AlNb₆Ta [Pm-3] by r2SCAN meta-GGA -> elastic modulus c11 270 GPa, elastic modulus c12 128 GPa, elastic modulus c44 64.4 GPa
P₂RbS₇V [C2] by r²SCAN+rVV10 -> m_h* at 6° from [101] 4.3 mₑ, hole effective mass along the b axis 6.5 mₑ, m_h* at 10° from [10−1] 8.9 mₑ